Simulation summary

ScPS4 [P-1]
functional: r²SCAN and r²SCAN+rVV10
total (electronic + ionic) dielectric constant: 8.7

Y2ScIrS6 [P2_1/c]
functional: DFT-HSE06
calculated minimum direct band gap: 1.97 eV
calculated band gap in the presence of spin-orbit coupling: 1.80 eV

Ca3Pd4Ge4 [I-43m]
functional: DFT-r2SCAN
ħω_p (intraband, unscreened): 3.66 eV
energy of the lowest plasmon mode: 12.75 eV
−ε′/ε″ (633 nm): 0.13
percentage of solar radiation absorbed by an opaque slab: 45 %
daylight transmission at 10 nm thickness: 32 %
interband ε_2 averaged over 800–2500 nm: 25

rutile NiO2
functional: MS0
net spin moment: 0.01 Bohr magnetons per atom

ZnLaSn [I4/mmm]
functional: DFT-PBEsol
bulk resistivity at room temperature: 95.4 μΩ·cm

Gd0.25Y1.75Ti2O7 [Fd-3m], random alloy
functional: DFT-HSE06
calculated VBM–CBM gap: 4.48 eV

CeSe2Cl2 [C2/m]
functional: r²SCAN+rVV10
layer height h from lowest to highest nucleus: 4.33 Å
repeat distance per layer in the bulk: 6.25 Å
closest atomic contact between neighboring layers: 3.43 Å

Ag2In2TeSe3 [C2]
functional: HSE06+D3
calculated minimum direct band gap: 1.01 eV
calculated band gap in the presence of spin-orbit coupling: 0.91 eV
crystallographic density D_x: 5.96 g/cm3
decomposition energy ΔE_d (compound minus competing phases): 16 meV/atom